Calculated properties

SrRu2BP (I4mm) by r²SCAN => Vzz(P) -0.89 ×10²¹ V/m², η of the EFG at P 0.00
Y6Bi3Sb2Se (C2/m) by r²SCAN+rVV10 => Vzz(Sb) 1.66 ×10²¹ V/m², η of the EFG at Sb 0.69, absolute value of eQV_zz/h at the antimony nucleus 21.8 MHz, highest ν_NQR(Sb) 6.07 MHz, Vzz(Se) 2.67 ×10²¹ V/m², η of the EFG at Se 0.44
cobalt diarsenide (Pnnm) by r²SCAN => Vzz(Co) -2.77 ×10²¹ V/m², η of the EFG at Co 0.81, absolute value of eQV_zz/h at the cobalt nucleus 28.2 MHz, highest ν_NQR(Co) 5.61 MHz, Vzz(As) -15.0 ×10²¹ V/m², η of the EFG at As 0.26
Rb2PbCeSe4 (P2/m) by r²SCAN+rVV10 => Vzz(Pb) 3.78 ×10²¹ V/m², η of the EFG at Pb 0.16